Calculated properties

r2SCAN gives strontium silver gallium silicide (SrAgGa$_{2}$Si) (space group Imm2, no. 44) a hull distance of 22 meV atom⁻¹, a cohesive energy per atom of 3.38 eV/atom, an electronic density of states at the Fermi level N(E$_{F}$) of 0.22 per eV per atom, a bare electronic specific heat coefficient γ of 2.60 mJ/(mol K²) and a mass density of 5.88 g/cm3.

r2SCAN+rVV10 predicts that intermetallic SrGaBi (space group Pnma, no. 62) has a hull distance of 71 meV atom⁻¹, a cohesive energy per atom of 3.17 eV/atom, an electronic density of states at the Fermi level N(E$_{F}$) of 0.08 per eV per atom, a bare electronic specific heat coefficient γ of 0.57 mJ/(mol K²), a mass density of 6.40 g/cm3 and a formation energy E$_{f}$ calculated with spin–orbit coupling (SOC) of -0.657 eV/atom.

r2SCAN+rVV10 predicts that CsRbPuCl4 (space group I4mm) has a hull distance of 72 meV atom⁻¹, a cohesive energy per atom of 3.77 eV/atom, an electronic density of states at the Fermi level N(E$_{F}$) of 0.09 per eV per atom, a bare electronic specific heat coefficient γ of 1.54 mJ/(mol K²), a mass density of 3.94 g/cm3 and a formation energy E$_{f}$ calculated with spin–orbit coupling (SOC) of -2.198 eV/atom.

r2SCAN+rVV10 predicts that AuSn$_{4}$Se$_{2}$S (space group P2/m, no. 10) has a hull distance of 77 meV atom⁻¹, a cohesive energy per atom of 3.60 eV/atom, an electronic density of states at the Fermi level N(E$_{F}$) of 0.30 per eV per atom, a bare electronic specific heat coefficient γ of 5.68 mJ/(mol K²), a mass density of 7.33 g/cm3 and a formation energy E$_{f}$ calculated with spin–orbit coupling (SOC) of -0.323 eV/atom.

r2SCAN predicts that intermetallic SrAgGa$_{3}$ (space group Cmcm, no. 63) has a hull distance of 0.0 meV atom⁻¹, a cohesive energy per atom of 3.06 eV/atom, an electronic density of states at the Fermi level N(E$_{F}$) of 0.32 per eV per atom, a bare electronic specific heat coefficient γ of 3.80 mJ/(mol K²) and a mass density of 6.31 g/cm3.

r2SCAN gives intermetallic La$_{5}$Bi (space group Cmmm, no. 65) a hull distance of 99 meV atom⁻¹, a cohesive energy per atom of 4.02 eV/atom, an electronic density of states at the Fermi level N(E$_{F}$) of 1.18 per eV per atom, a bare electronic specific heat coefficient γ of 16.62 mJ/(mol K²), a mass density of 7.20 g/cm3 and a formation energy E$_{f}$ calculated with spin–orbit coupling (SOC) of -0.344 eV/atom.

r2SCAN+rVV10 gives AuGaTe4 (space group C2/m) a hull distance of 86 meV atom⁻¹, a cohesive energy per atom of 2.92 eV/atom, an electronic density of states at the Fermi level N(E$_{F}$) of 0.35 per eV per atom, a bare electronic specific heat coefficient γ of 4.92 mJ/(mol K²), a mass density of 8.05 g/cm3 and a formation energy E$_{f}$ calculated with spin–orbit coupling (SOC) of -0.115 eV/atom.

r2SCAN gives Mg8NiIr2 (space group C2/m) a hull distance of 72 meV atom⁻¹, a cohesive energy per atom of 3.18 eV/atom, an electronic density of states at the Fermi level N(E$_{F}$) of 0.46 per eV per atom, a bare electronic specific heat coefficient γ of 11.8 mJ/(mol K²), a mass density of 5.52 g/cm3 and a formation energy E$_{f}$ calculated with spin–orbit coupling (SOC) of -0.204 eV/atom.

r2SCAN+rVV10 gives intermetallic Ca$_{2}$PtAl (space group R3m, no. 160) a hull distance of 79 meV atom⁻¹, a cohesive energy per atom of 4.27 eV/atom, an electronic density of states at the Fermi level N(E$_{F}$) of 0.66 per eV per atom, a bare electronic specific heat coefficient γ of 6.24 mJ/(mol K²), a mass density of 4.33 g/cm3 and a formation energy E$_{f}$ calculated with spin–orbit coupling (SOC) of -0.682 eV/atom.

r2SCAN predicts that Mo2Co5Rh (space group Amm2) has a hull distance of 105 meV atom⁻¹, a cohesive energy per atom of 4.98 eV/atom, an electronic density of states at the Fermi level N(E$_{F}$) of 0.58 per eV per atom, a bare electronic specific heat coefficient γ of 10.88 mJ/(mol K²) and a mass density of 10.16 g/cm3.

r2SCAN gives intermetallic YPt$_{2}$Au (space group I4/mmm, no. 139) a hull distance of 66 meV atom⁻¹, a cohesive energy per atom of 5.64 eV/atom, an electronic density of states at the Fermi level N(E$_{F}$) of 0.30 per eV per atom, a bare electronic specific heat coefficient γ of 2.84 mJ/(mol K²), a mass density of 15.52 g/cm3 and a formation energy E$_{f}$ calculated with spin–orbit coupling (SOC) of -0.876 eV/atom.

r2SCAN gives intermetallic Sr$_{2}$Zn$_{7}$In (space group P-4m2, no. 115) a hull distance of 43 meV atom⁻¹, a cohesive energy per atom of 1.90 eV/atom, an electronic density of states at the Fermi level N(E$_{F}$) of 0.44 per eV per atom, a bare electronic specific heat coefficient γ of 10.4 mJ/(mol K²) and a mass density of 5.94 g/cm3.

r2SCAN+rVV10 predicts that In$_{5}$I$_{5}$Br (space group C2/m, no. 12) has a hull distance of 90 meV atom⁻¹, a cohesive energy per atom of 2.50 eV/atom, an electronic density of states at the Fermi level N(E$_{F}$) of 0.26 per eV per atom, a bare electronic specific heat coefficient γ of 6.7 mJ/(mol K²), a mass density of 4.97 g/cm3 and a formation energy E$_{f}$ calculated with spin–orbit coupling (SOC) of -0.484 eV/atom.

r2SCAN gives intermetallic ZrPd$_{2}$Zn (space group Fm-3m, no. 225) a hull distance of 35 meV atom⁻¹, a cohesive energy per atom of 4.51 eV/atom, an electronic density of states at the Fermi level N(E$_{F}$) of 0.57 per eV per atom, a bare electronic specific heat coefficient γ of 5.40 mJ/(mol K²) and a mass density of 9.41 g/cm3.

r2SCAN predicts that intermetallic La$_{4}$Ru (space group I4$_{1}$/amd, no. 141) has a hull distance of 0.0 meV atom⁻¹, a cohesive energy per atom of 4.65 eV/atom, an electronic density of states at the Fermi level N(E$_{F}$) of 1.03 per eV per atom, a bare electronic specific heat coefficient γ of 12.15 mJ/(mol K²) and a mass density of 6.30 g/cm3.

r2SCAN gives W3Rh5 (space group Amm2) a hull distance of 55 meV atom⁻¹, a cohesive energy per atom of 6.58 eV/atom, an electronic density of states at the Fermi level N(E$_{F}$) of 0.80 per eV per atom, a bare electronic specific heat coefficient γ of 15.04 mJ/(mol K²), a mass density of 15.42 g/cm3 and a formation energy E$_{f}$ calculated with spin–orbit coupling (SOC) of -0.182 eV/atom.

r2SCAN+rVV10 gives rubidium uranium titanium telluride (Rb$_{3}$U$_{2}$TiTe$_{6}$) (space group C2/m, no. 12) a hull distance of 23 meV atom⁻¹, a cohesive energy per atom of 4.03 eV/atom, an electronic density of states at the Fermi level N(E$_{F}$) of 0.11 per eV per atom, a bare electronic specific heat coefficient γ of 3.1 mJ/(mol K²), a mass density of 5.88 g/cm3 and a formation energy E$_{f}$ calculated with spin–orbit coupling (SOC) of -1.139 eV/atom.

r2SCAN+rVV10 predicts that Ba2NiBiN (space group P4/mmm) has a hull distance of 94 meV atom⁻¹, a cohesive energy per atom of 4.08 eV/atom, an electronic density of states at the Fermi level N(E$_{F}$) of 0.33 per eV per atom, a bare electronic specific heat coefficient γ of 3.85 mJ/(mol K²), a mass density of 7.05 g/cm3 and a formation energy E$_{f}$ calculated with spin–orbit coupling (SOC) of -0.740 eV/atom.

r2SCAN gives intermetallic Ca$_{3}$Pd$_{2}$Pt$_{7}$ (space group R-3m, no. 166) a hull distance of 0.0 meV atom⁻¹, a cohesive energy per atom of 5.34 eV/atom, an electronic density of states at the Fermi level N(E$_{F}$) of 0.50 per eV per atom, a bare electronic specific heat coefficient γ of 14.2 mJ/(mol K²), a mass density of 12.84 g/cm3 and a formation energy E$_{f}$ calculated with spin–orbit coupling (SOC) of -0.800 eV/atom.

r2SCAN gives intermetallic HfFeAl$_{4}$ (space group Pmma, no. 51) a hull distance of 141 meV atom⁻¹, a cohesive energy per atom of 4.49 eV/atom, an electronic density of states at the Fermi level N(E$_{F}$) of 0.35 per eV per atom, a bare electronic specific heat coefficient γ of 4.98 mJ/(mol K²), a mass density of 6.06 g/cm3 and a formation energy E$_{f}$ calculated with spin–orbit coupling (SOC) of -0.260 eV/atom.

r2SCAN gives intermetallic Mg$_{2}$HfZr (space group P4mm, no. 99) a hull distance of 4 meV atom⁻¹, a cohesive energy per atom of 3.88 eV/atom, an electronic density of states at the Fermi level N(E$_{F}$) of 0.51 per eV per atom, a bare electronic specific heat coefficient γ of 4.80 mJ/(mol K²), a mass density of 5.80 g/cm3 and a formation energy E$_{f}$ calculated with spin–orbit coupling (SOC) of -0.012 eV/atom.

r2SCAN gives Zr5CuGe3 (space group P63/mcm) a hull distance of 49 meV atom⁻¹, a cohesive energy per atom of 5.62 eV/atom, an electronic density of states at the Fermi level N(E$_{F}$) of 0.67 per eV per atom, a bare electronic specific heat coefficient γ of 14.13 mJ/(mol K²) and a mass density of 7.29 g/cm3.

r2SCAN gives intermetallic Mg$_{4}$Rh$_{5}$Ga (space group P4/mmm, no. 123) a hull distance of 18 meV atom⁻¹, a cohesive energy per atom of 4.25 eV/atom, an electronic density of states at the Fermi level N(E$_{F}$) of 0.40 per eV per atom, a bare electronic specific heat coefficient γ of 9.4 mJ/(mol K²) and a mass density of 7.83 g/cm3.

r2SCAN predicts that Ni3MnSe6 (space group R3) has a hull distance of 81 meV atom⁻¹, a cohesive energy per atom of 3.62 eV/atom, an electronic density of states at the Fermi level N(E$_{F}$) of 0.37 per eV per atom, a bare electronic specific heat coefficient γ of 8.8 mJ/(mol K²) and a mass density of 6.43 g/cm3.